1. Bi12TiO20 (I23), p-type transport: r2SCAN + spin-orbit coupling (S²σ/τ)_max at T = 300 K 12 ×10¹⁰ W/(m K² s), (S²σ/τ)_max at T = 600 K 22 ×10¹⁰ W/(m K² s), (S²σ/τ)_max at T = 900 K 28 ×10¹⁰ W/(m K² s)
2. Rb2CuCl3 (Pnma), conduction-band electrons: r2SCAN + spin-orbit coupling (S²σ/τ)_max at T = 300 K 2.7 ×10¹⁰ W/(m K² s), (S²σ/τ)_max at T = 600 K 8.2 ×10¹⁰ W/(m K² s), (S²σ/τ)_max at T = 900 K 14 ×10¹⁰ W/(m K² s)
3. La2Ti2SiO9 (C2/m), electrons: HSE06 + spin-orbit coupling (S²σ/τ)_max at T = 300 K 13 ×10¹⁰ W/(m K² s), (S²σ/τ)_max at T = 600 K 17 ×10¹⁰ W/(m K² s), (S²σ/τ)_max at T = 900 K 19 ×10¹⁰ W/(m K² s)
4. HgZnS2 (P-4m2), electrons: HSE06 + spin-orbit coupling (S²σ/τ)_max at T = 300 K 1.5 ×10¹⁰ W/(m K² s), (S²σ/τ)_max at T = 600 K 4.1 ×10¹⁰ W/(m K² s), (S²σ/τ)_max at T = 900 K 7.4 ×10¹⁰ W/(m K² s)
5. BaAg2SiTe2Se2 (C2), electrons: r2SCAN + spin-orbit coupling (remark: The undoped crystal's own electrons and holes change the coefficient by 10 μV/K or more up to 10¹⁸ per cm³ at 600 K and up to 10¹⁹ at 900 K, and the second set's often at heavier doping and lower temperature too. Those values hang on the gap, and on giving electrons and holes the same relaxation time. r2SCAN usually makes a gap too narrow. HSE06 gives these bands a gap of 0.93 eV) (S²σ/τ)_max at T = 300 K 4.6 ×10¹⁰ W/(m K² s), (S²σ/τ)_max at T = 600 K 14 ×10¹⁰ W/(m K² s), (S²σ/τ)_max at T = 900 K 22 ×10¹⁰ W/(m K² s)
6. Mg2AsPO7 (Cm), holes: HSE06 + spin-orbit coupling (S²σ/τ)_max at T = 300 K 8.9 ×10¹⁰ W/(m K² s), (S²σ/τ)_max at T = 600 K 14 ×10¹⁰ W/(m K² s), (S²σ/τ)_max at T = 900 K 16 ×10¹⁰ W/(m K² s)
7. Be2GeSiAs4 (I-4), p-type transport: r2SCAN + spin-orbit coupling (remark: The undoped crystal's own electrons and holes change the coefficient by 10 μV/K or more up to 10¹⁸ per cm³ at 900 K, and the second set's often at heavier doping and lower temperature too. Those values hang on the gap, and on giving electrons and holes the same relaxation time. r2SCAN usually makes a gap too narrow. HSE06 gives these bands a gap of 1.15 eV) (S²σ/τ)_max at T = 300 K 8.5 ×10¹⁰ W/(m K² s), (S²σ/τ)_max at T = 600 K 31 ×10¹⁰ W/(m K² s), (S²σ/τ)_max at T = 900 K 61 ×10¹⁰ W/(m K² s)
8. hexagonal GaS, p-type transport: HSE06 + spin-orbit coupling (S²σ/τ)_max at T = 300 K 7.7 ×10¹⁰ W/(m K² s), (S²σ/τ)_max at T = 600 K 17 ×10¹⁰ W/(m K² s)
9. Ba2Cu2HfSe5 (C2/m), p-type transport: r2SCAN + spin-orbit coupling (remark: The undoped crystal's own electrons and holes change the coefficient by 10 μV/K or more up to 10¹⁸ per cm³ at 300 K, up to 10¹⁹ at 600 K and up to 10²⁰ at 900 K, and the second set's often at heavier doping and lower temperature too. Those values, of which some even have their sign reversed, hang on the gap, and on giving electrons and holes the same relaxation time. r2SCAN usually makes a gap too narrow. HSE06 gives these bands a gap of 0.67 eV) (S²σ/τ)_max at T = 300 K 6.1 ×10¹⁰ W/(m K² s), (S²σ/τ)_max at T = 600 K 18 ×10¹⁰ W/(m K² s), (S²σ/τ)_max at T = 900 K 30 ×10¹⁰ W/(m K² s)
10. AgAsSe3F6 (C2/m), p-type transport: HSE06 + spin-orbit coupling (S²σ/τ)_max at T = 300 K 5.7 ×10¹⁰ W/(m K² s), (S²σ/τ)_max at T = 600 K 9.0 ×10¹⁰ W/(m K² s), (S²σ/τ)_max at T = 900 K 14 ×10¹⁰ W/(m K² s)
11. high carnegieite (NaAlSiO4), p-type transport: HSE06 + spin-orbit coupling (remark: The holes are so heavy that they may hop rather than move in bands, which the calculation assumes) (S²σ/τ)_max at T = 300 K 11 ×10¹⁰ W/(m K² s), (S²σ/τ)_max at T = 600 K 12 ×10¹⁰ W/(m K² s), (S²σ/τ)_max at T = 900 K 11 ×10¹⁰ W/(m K² s)
12. příbramite (CuSbSe2) (Pnma), electrons: HSE06 + spin-orbit coupling (S²σ/τ)_max at T = 300 K 27 ×10¹⁰ W/(m K² s), (S²σ/τ)_max at T = 600 K 63 ×10¹⁰ W/(m K² s), (S²σ/τ)_max at T = 900 K 90 ×10¹⁰ W/(m K² s)
13. Ba2ZnBiSb (Cmc21), p-type transport: HSE06 + spin-orbit coupling maximum S²σ/τ at 300 K for abs(S) ≥ 100 μV/K 2.6 ×10¹⁰ W/(m K² s)
14. Ba2AgScO4 (P4/mmm), p-type transport: HSE06 + spin-orbit coupling (S²σ/τ)_max at T = 300 K 22 ×10¹⁰ W/(m K² s), (S²σ/τ)_max at T = 600 K 46 ×10¹⁰ W/(m K² s), (S²σ/τ)_max at T = 900 K 57 ×10¹⁰ W/(m K² s)
15. GaGeF5 (Immm), p-type transport: HSE06 + spin-orbit coupling (S²σ/τ)_max at T = 300 K 16 ×10¹⁰ W/(m K² s), (S²σ/τ)_max at T = 600 K 31 ×10¹⁰ W/(m K² s), (S²σ/τ)_max at T = 900 K 41 ×10¹⁰ W/(m K² s)
16. ZrVO4F (C2/m), p-type transport: r2SCAN + spin-orbit coupling (remark: The holes are so heavy that they may hop rather than move in bands, which the calculation assumes) (S²σ/τ)_max at T = 300 K 11 ×10¹⁰ W/(m K² s), (S²σ/τ)_max at T = 600 K 9.8 ×10¹⁰ W/(m K² s), (S²σ/τ)_max at T = 900 K 8.6 ×10¹⁰ W/(m K² s)
17. SnO (Pmn21), holes: r2SCAN + spin-orbit coupling (S²σ/τ)_max at T = 300 K 8.6 ×10¹⁰ W/(m K² s), (S²σ/τ)_max at T = 600 K 21 ×10¹⁰ W/(m K² s), (S²σ/τ)_max at T = 900 K 42 ×10¹⁰ W/(m K² s)
18. SrB6 (Pm-3m), conduction-band electrons: HSE06 + spin-orbit coupling (S²σ/τ)_max at T = 300 K 6.9 ×10¹⁰ W/(m K² s), (S²σ/τ)_max at T = 600 K 19 ×10¹⁰ W/(m K² s), (S²σ/τ)_max at T = 900 K 34 ×10¹⁰ W/(m K² s)
19. MgZnS2 (P-4m2), p-type transport: HSE06 + spin-orbit coupling (S²σ/τ)_max at T = 300 K 20 ×10¹⁰ W/(m K² s), (S²σ/τ)_max at T = 600 K 57 ×10¹⁰ W/(m K² s), (S²σ/τ)_max at T = 900 K 90 ×10¹⁰ W/(m K² s)
20. antiperovskite Sr3PbO (Pm-3m), electrons: r2SCAN + spin-orbit coupling (remark: The undoped crystal's own electrons and holes change the coefficient by 10 μV/K or more up to 10¹⁹ per cm³ at 300 K, up to 10²⁰ at 600 K and up to 10²⁰ at 900 K, and the second set's often at heavier doping and lower temperature too. Those values, of which some even have their sign reversed, hang on the gap, and on giving electrons and holes the same relaxation time. r2SCAN usually makes a gap too narrow. HSE06 gives these bands a gap of 0.02 eV) (S²σ/τ)_max at T = 300 K 7.3 ×10¹⁰ W/(m K² s), (S²σ/τ)_max at T = 600 K 12 ×10¹⁰ W/(m K² s), (S²σ/τ)_max at T = 900 K 23 ×10¹⁰ W/(m K² s)
21. chalcopyrite CuGaSe2 (I-42d), conduction-band electrons: r2SCAN + spin-orbit coupling (remark: The undoped crystal's own electrons and holes change the coefficient by 10 μV/K or more up to 10¹⁸ per cm³ at 900 K, and the second set's often at heavier doping and lower temperature too. Those values hang on the gap, and on giving electrons and holes the same relaxation time. r2SCAN usually makes a gap too narrow. HSE06 gives these bands a gap of 1.30 eV) maximum S²σ/τ at 900 K for abs(S) ≥ 100 μV/K 5.4 ×10¹⁰ W/(m K² s)
22. CsNaTe (P4/nmm), p-type transport: r2SCAN + spin-orbit coupling (S²σ/τ)_max at T = 300 K 3.8 ×10¹⁰ W/(m K² s), (S²σ/τ)_max at T = 600 K 8.9 ×10¹⁰ W/(m K² s), (S²σ/τ)_max at T = 900 K 16 ×10¹⁰ W/(m K² s)
23. Ba2Cu2S3 (C2/m), conduction-band electrons: HSE06 + spin-orbit coupling (S²σ/τ)_max at T = 300 K 5.6 ×10¹⁰ W/(m K² s), (S²σ/τ)_max at T = 600 K 16 ×10¹⁰ W/(m K² s), (S²σ/τ)_max at T = 900 K 29 ×10¹⁰ W/(m K² s)
24. LaAsP4 (P21/m), electrons: r2SCAN + spin-orbit coupling (remark: The undoped crystal's own electrons and holes change the coefficient by 10 μV/K or more up to 10¹⁹ per cm³ at 600 K and up to 10²⁰ at 900 K, and the second set's often at heavier doping and lower temperature too. Those values hang on the gap, and on giving electrons and holes the same relaxation time. r2SCAN usually makes a gap too narrow. HSE06 gives these bands a gap of 0.63 eV) maximum S²σ/τ at 600 K for abs(S) ≥ 100 μV/K 11 ×10¹⁰ W/(m K² s)